| Formula | Symmetry | Case | Method | Remark | Surface ionization potential (IP) [eV] |
|---|---|---|---|---|---|
| ZnBeSi2P4 | I-4, tetragonal | (001) surface plane, terminated by a half-occupied layer of P, with ZnSi beneath, from the bulk band edges | r2SCAN | - | 5.94 |
| LaHTe | P-6m2, hexagonal | (11-22) surface plane | r2SCAN | - | 4.63 |
| Li2CeP2 (lithium cerium phosphide) | P-3m1, trigonal | (10-12) surface plane, P-terminated, with Li beneath, from the bulk band edges | HSE06 | - | 4.78 |
| YMn2O5 (yttrium manganese oxide) | Pbam, orthorhombic | (100) surface plane, O-terminated, with O and Y beneath, from the bulk band edges | r²SCAN+U | - | 5.77 |
| LiN3 (lithium nitride) | C2/m, monoclinic | (11-1) surface plane, N-terminated, with LiN beneath, from the bulk band edges | r2SCAN | - | 6.01 |
| Ba5SiO4Br6 | C2/c, monoclinic | (12-1) surface plane, Si-terminated, with BaOBr2 beneath, from the bulk band edges | HSE06 | - | 6.24 |
| CaZn2F6 (calcium zinc fluoride) | Pbcn, orthorhombic | (311) surface plane | r2SCAN | - | 8.08 |
| CuBe2GaSe4 (copper beryllium gallium selenide) | I-42m, tetragonal | (101) surface plane, terminated by a half-occupied layer of Cu, with Se beneath, from the bulk band edges | r2SCAN | - | 5.31 |
| ordered CuIn0.5Ga0.5O2 | P-3m1, trigonal | (10-11) surface plane, terminated by a half-occupied layer of In, with O beneath, from the bulk band edges | r2SCAN | - | 5.01 |
| monoclinic CaSi2O5 | - | (10-1) surface plane, terminated by a half-occupied layer of SiO2, with O beneath, from the bulk band edges | HSE06 | - | 7.87 |
| Sn2Ge2S3Se5 | Pm | sheet, 2 layers | r²SCAN+D3(BJ) | doubtful | 6.36 |
| NaBC4O8 | Cmcm, orthorhombic | (101) surface plane, terminated by 2 O, with 2 O and 2 C beneath, from the bulk band edges | HSE06 | - | 9.03 |